formula  symmetry  case  functional  remark  result
InN  F-43m  interstitial N, in equilibrium with the phases into which the crystal would decompose  r2SCAN with HSE06 band edges  further charges may be stable  formation energy with Fermi level at valence band top (charge +3) 1.95 eV; formation energy with Fermi level at valence band top (charge +2) 1.75 eV; formation energy with Fermi level at valence band top (charge +1) 2.20 eV
LaCuGa₁₁  No. 12  -  DFT-r2SCAN  -  mean Bader charge (La) 1.47 e; mean Bader charge (Cu) -0.23 e; mean Bader charge (Ga) -0.11 e
Mg₂AlTaO₆  No. 146  -  DFT-PBEsol  -  bulk modulus 195 GPa
Ti₅CO₂N₂  No. 166  -  DFT-r2SCAN  -  plasma frequency 5.30 eV; rms Fermi velocity 4.53 ×10⁵ m/s; resistivity times mean free path 8.72 ×10⁻¹⁶ Ω m²; lowest plasma frequency 2.94 eV; highest plasma frequency 6.15 eV; resistivity times mean free path along best axis 6.72 ×10⁻¹⁶ Ω m²
Ca2GeO4  P21/c  -  DFT-r2SCAN  -  distance to the next valence band 0.00 eV
KTlTeSe4  Cm  -  r2SCAN+rVV10 shifted to the HSE06 gap  -  refractive index at long wavelengths 3.23; electronic permittivity 10.4; refractive index at 589 nm 3.85; birefringence at long wavelengths 0.345; birefringence at 589 nm 1.337; onset of direct absorption at 1 per μm 1.51 eV
Hg₆As₂ICl₂  No. 2  -  r2SCAN+rVV10  -  quadrupole coupling size (I) 419 MHz; highest NQR line (I) 111 MHz; field gradient Vzz (Cl) 13.3 ×10²¹ V/m²; field gradient's asymmetry (Cl) 0.25; quadrupole coupling size (Cl) 26.3 MHz; highest NQR line (Cl) 13.3 MHz
MgTa₄VO₁₂  No. 1  -  r2SCAN+U  -  magnetic moment 0.00 μB per atom